Calculated properties

compound	symmetry	case	method	remark	result
K6O7Si2	P21/c, monoclinic	C_O, 2a site at x = 0, y = 0, z = 0, growth conditions giving the lowest defect formation energy	r²SCAN with HSE06 band edges	-	formation energy (charge 0, Fermi level at VBM) 3.20 eV; formation energy (charge -1, Fermi level at VBM) 6.83 eV; formation energy (charge -2, Fermi level at VBM) 11.82 eV
AlAs3Sr3	Cmce, orthorhombic	As_Al, growth conditions most conducive to defect formation	r²SCAN+rVV10 with HSE06 band edges	-	formation energy (charge +2, Fermi level at VBM) 0.51 eV; formation energy (charge +1, Fermi level at VBM) 0.84 eV; formation energy (charge 0, Fermi level at VBM) 1.45 eV; formation energy (charge -1, Fermi level at VBM) 2.67 eV; formation energy (charge -2, Fermi level at VBM) 4.02 eV
RbS2Sb	P-1, triclinic	Vac_S, 2i site at (0.33, 0.98, 0.37), under the growth conditions most favorable for the defect	r²SCAN+rVV10 with HSE06 band edges	further charges may be stable	formation energy (charge +2, Fermi level at VBM) -0.99 eV; formation energy (charge +1, Fermi level at VBM) -0.13 eV; formation energy (charge 0, Fermi level at VBM) 0.89 eV
AlAs2K3	P-1, triclinic	vanadium dopant on an Al site, 2i site at (0.17, 0.11, 0.51), under the growth conditions most favorable for the defect	r²SCAN+rVV10 with HSE06 band edges	-	formation energy (charge +2, Fermi level at VBM) -0.78 eV; formation energy (charge +1, Fermi level at VBM) -0.44 eV; formation energy (charge 0, Fermi level at VBM) 0.45 eV; formation energy (charge -1, Fermi level at VBM) 2.14 eV; formation energy (charge -2, Fermi level at VBM) 3.41 eV
Ag2BGaO4	I-4, tetragonal	Mg_Ga, Δμ from equilibrium with the host's decomposition products	r²SCAN with HSE06 band edges	further charges may be stable	formation energy (charge -1, Fermi level at VBM) 1.74 eV
FNa5Nd4O16Si4	I-4, tetragonal	Er_Na, at (0.09, 0.39, 0.48), Wyckoff 8g, synthesis conditions most conducive to this defect	r²SCAN with HSE06 band edges	-	formation energy (charge +2, Fermi level at VBM) -7.21 eV; formation energy (charge 0, Fermi level at VBM) 3.88 eV
LaInS3	Pnma	Cr on In's site, in the growth that favours it most	r²SCAN with HSE06 band edges	-	formation energy (charge +2, Fermi level at VBM) -1.10 eV; formation energy (charge +1, Fermi level at VBM) -0.19 eV; formation energy (charge 0, Fermi level at VBM) 0.10 eV; formation energy (charge -1, Fermi level at VBM) 1.94 eV
BrNZr	R-3m, rhombohedral	H_i, growth conditions most conducive to defect formation	r²SCAN+rVV10 with HSE06 band edges	-	formation energy (charge +1, Fermi level at VBM) -0.18 eV; formation energy (charge -1, Fermi level at VBM) 3.35 eV
KNaNdO5Ta	P4/nmm, tetragonal	Mn_Ta, growth conditions most conducive to defect formation	r²SCAN with HSE06 band edges	further charges may be stable	formation energy (charge -1, Fermi level at VBM) 2.53 eV; formation energy (charge -2, Fermi level at VBM) 6.35 eV
La3O6Y	Ia-3, cubic	Y_i, growth conditions most conducive to defect formation	r²SCAN with HSE06 band edges	-	formation energy (charge +3, Fermi level at VBM) -8.09 eV
Sr3Al2P4	C2/c	Al vacancy, in the growth that favours it most	r²SCAN with HSE06 band edges	further charges may be stable	formation energy (charge +3, Fermi level at VBM) 0.71 eV; formation energy (charge +2, Fermi level at VBM) 1.32 eV; formation energy (charge +1, Fermi level at VBM) 1.56 eV; formation energy (charge 0, Fermi level at VBM) 2.79 eV; formation energy (charge -1, Fermi level at VBM) 3.50 eV; formation energy (charge -3, Fermi level at VBM) 5.22 eV
Cd2MgTe3	Cc, monoclinic	Li_Mg, growth conditions most conducive to defect formation	r²SCAN+rVV10 with HSE06 band edges	-	formation energy (charge +1, Fermi level at VBM) 1.16 eV; formation energy (charge 0, Fermi level at VBM) 1.19 eV; formation energy (charge -1, Fermi level at VBM) 1.28 eV
CFK3O3	R-3c, rhombohedral	Sr_K, growth conditions most conducive to defect formation	r²SCAN with HSE06 band edges	further charges may be stable	formation energy (charge +1, Fermi level at VBM) -2.96 eV; formation energy (charge -1, Fermi level at VBM) 7.84 eV
Ba2BiSbO6	R-3	Bi on Ba's site, in the growth that favours it most	r²SCAN with HSE06 band edges	further charges may be stable	formation energy (charge 0, Fermi level at VBM) 1.42 eV
Pt2SiSnTi2	Pm, monoclinic	C_Si, 1a site at x = 0.25, y = 0, z = 0.24, growth conditions giving the lowest defect formation energy	r²SCAN with HSE06 band edges	-	formation energy (charge +2, Fermi level at VBM) 4.88 eV; formation energy (charge +1, Fermi level at VBM) 4.80 eV; formation energy (charge 0, Fermi level at VBM) 4.70 eV; formation energy (charge -1, Fermi level at VBM) 5.82 eV; formation energy (charge -2, Fermi level at VBM) 6.62 eV; formation energy (charge -3, Fermi level at VBM) 7.75 eV
Sr2TiO(PO4)2	Cc	Li on Sr's site, site 4a at 0 0.38 0.5, in the growth that favours it most	r²SCAN with HSE06 band edges	further charges may be stable	formation energy (charge 0, Fermi level at VBM) 2.04 eV; formation energy (charge -1, Fermi level at VBM) 3.41 eV
O9Sc2Se3	P63/m, hexagonal	S_O, 12i site at (0.17, 0.75, 0.58), under the growth conditions most favorable for the defect	r²SCAN with HSE06 band edges	further charges may be stable	formation energy (charge +1, Fermi level at VBM) 2.37 eV; formation energy (charge 0, Fermi level at VBM) 3.74 eV; formation energy (charge -1, Fermi level at VBM) 8.61 eV; formation energy (charge -2, Fermi level at VBM) 12.16 eV
Ba3Ti2O7	Fmm2	O vacancy, site 4a at 0 0 0.51, in the growth that favours it most	r²SCAN with HSE06 band edges	further charges may be stable	formation energy (charge +2, Fermi level at VBM) -6.66 eV
trirutile Bi2MgO6	-	Vac_O, 4f position, fractional coordinates 0.3, 0.3, 0, host decomposition products as atomic reservoirs	r²SCAN with HSE06 band edges	further charges may be stable	formation energy (charge +2, Fermi level at VBM) -1.02 eV
Cu2MgSiSeS3	Cm	S vacancy, site 2a at 0.89 0 0.73, in the growth that favours it most	r²SCAN with HSE06 band edges	further charges may be stable	formation energy (charge +2, Fermi level at VBM) 1.22 eV; formation energy (charge +1, Fermi level at VBM) 2.26 eV; formation energy (charge 0, Fermi level at VBM) 2.38 eV; formation energy (charge -1, Fermi level at VBM) 4.64 eV; formation energy (charge -2, Fermi level at VBM) 6.85 eV
Ca3Al2As4	C2/c	Ca on Al's site, in the growth that favours it most	r²SCAN with HSE06 band edges	-	formation energy (charge 0, Fermi level at VBM) 1.78 eV; formation energy (charge -1, Fermi level at VBM) 1.80 eV
WN2	Fd-3m	V on W's site, in equilibrium with the phases into which the crystal would decompose	r²SCAN with HSE06 band edges	-	formation energy (charge +1, Fermi level at VBM) 2.11 eV; formation energy (charge 0, Fermi level at VBM) 2.05 eV; formation energy (charge -1, Fermi level at VBM) 2.62 eV
Sr2Bi2O7	Imma	La on Sr's site, site 4a at 0 0 0, in equilibrium with the phases into which the crystal would decompose	r²SCAN with HSE06 band edges	further charges may be stable; Its formation energy is below zero at every Fermi level, so either the crystal takes up this defect in bulk, or a competing phase that would limit it isn't listed	formation energy (charge +1, Fermi level at VBM) -2.00 eV; formation energy (charge 0, Fermi level at VBM) -0.35 eV
ordered Ga1.5Al0.5O3	R-3, rhombohedral	Al_Ga, 6c site at fractional coordinates (0, 0, 0.07), growth optimized for forming this defect	r²SCAN with HSE06 band edges	Its formation energy is below zero at every Fermi level, so either the crystal takes up this defect in bulk, or a competing phase that would limit it isn't listed	formation energy (charge 0, Fermi level at VBM) -0.16 eV